crystal  space group  method  result
wurtzite ZnTe  -  Stillinger-Weber (force field)  volume of the unit cell 113.5 Å³; number of formula units Z 2
Mo$_2$Ta  No. 139  DFT (LDA)  volume of the unit cell 93.90 Å³; number of formula units Z 2
V$_8$La$_3$TbAs$_8$  No. 123  DFT (PBE)  volume of the unit cell 378.2 Å³; number of formula units Z 1
V$_2$RuO$_7$  No. 63  r2SCAN+rVV10  volume of the unit cell 548.8 Å³; number of formula units Z 4
Os$_2$SrO$_6$  No. 162  PBEsol0  volume of the unit cell 121.5 Å³; number of atoms in the cell 9; volume per atom 13.50 Å³
Pt$_3$Ni$_3$CoFe  No. 12  hybrid DFT (HSE06)  volume of the unit cell (16 atoms) 214.4 Å³
Zn$_2$La$_5$Ge  No. 140  DFT (r2SCAN)  volume of the unit cell (32 atoms) 942.1 Å³
Ti5TaCo6  Cmmm  DFT (PBEsol)  volume of the unit cell 308.8 Å³; number of formula units Z 2
ZnSnSe$_2$  No. 122  DFT (LDA)  volume of the unit cell (Z = 4) 377.7 Å³; volume per atom 23.61 Å³
Y2Cu2O5  C2/c  DFT (r2SCAN)  volume of the unit cell 492.8 Å³; number of formula units Z 4
B2 AlIr  -  SCAN  volume of the unit cell (2 atoms) 26.14 Å³; volume per atom 13.07 Å³
SbTeSe  No. 2  DFT (PBEsol)  volume of the unit cell 172.5 Å³; number of atoms in the cell 6
Li3CoO  R-3m  DFT (PBEsol)  volume of the unit cell (hexagonal axes) 172.3 Å³; number of formula units Z 3
Sn$_2$MgO$_5$  No. 63  DFT (PBEsol)  volume of the unit cell 418.9 Å³; number of formula units Z 4
ordered Ga$_{0.125}$Al$_{0.875}$N  No. 156  PET-OMAD-S (machine-learned potential)  volume of the unit cell (16 atoms) 169.3 Å³; volume per atom 10.58 Å³
MnFe2IrO8  Imm2  DFT (r2SCAN)  volume of the unit cell (24 atoms) 237.6 Å³; volume per atom 9.900 Å³
NiIrSc$_2$  No. 225  DFT (r2SCAN)  volume of the unit cell 258.6 Å³; number of formula units Z 4; volume per atom 16.16 Å³
Cd2SnGeAs4  I-4  DFT (r2SCAN)  volume of the unit cell 428.7 Å³; number of atoms in the cell 16
AuAlTeSe  P4/nmm  WC  volume of the unit cell (8 atoms) 182.8 Å³; volume per atom 22.85 Å³
La$_4$Ca$_3$  No. 139  DFT (r2SCAN)  volume of the unit cell (Z = 2) 567.6 Å³
AlB$_2$N$_2$P  No. 44  SevenNet-l3i5 (machine-learned potential)  volume of the unit cell (Z = 2) 163.6 Å³
MoFeTi  No. 74  hybrid DFT (HSE06)  volume of the unit cell (12 atoms) 170.2 Å³
MnFe4Co2Ni  I4/mmm  DFT (PBEsol)  volume of the unit cell (Z = 2) 176.4 Å³
AlYO$_2$S  No. 99  BEEF-vdW  volume of the unit cell 74.62 Å³; number of formula units Z 1; volume per atom 14.92 Å³